- C$_{3}$H$_{9}$NOSi (P2$_{1}$/c): r2SCAN+rVV10 shifted to the HSE06 gap long-wavelength refractive index 1.61, optical permittivity ε$_{opt}$ 2.59, index of refraction at 589 nm 1.63, long-wavelength refractive-index anisotropy 0.127, optical birefringence at 589 nm 0.137, Abbe's number 45
- CdLaSn (P6$_{3}$/mmc): GGA-PBEsol electronic DOS in a window of about ±0.2 eV centered on the Fermi energy 0.645 states/eV per atom, G$_{H}$ 36.25 GPa, VRH Young's modulus 90.84 GPa, elastic stiffness constant C$_{11}$ 123.5 GPa, elastic stiffness constant C$_{12}$ 40.22 GPa, elastic stiffness constant C$_{13}$ 46.43 GPa
- SrVO$_{2}$(PO$_{4}$) (P2$_{1}$/c): HSE06 hybrid DFT optical permittivity ε$_{opt}$ 3.26, refractive index n 1.81, birefringence Δn 0.092, sub-bandgap reflectance 0.083, electronic polarizability volume 11.7 Å³ per formula unit
- bixbyite In2O3 (Ia-3): HSE06 hybrid DFT optical permittivity ε$_{opt}$ 4.04, refractive index n 2.01, birefringence Δn 0.000, sub-bandgap reflectance 0.113, electronic polarizability volume 7.87 Å³ per formula unit; vs experiment: electronic permittivity 4.5, refractive index 2.05 (298 K, at photon energy near the band gap)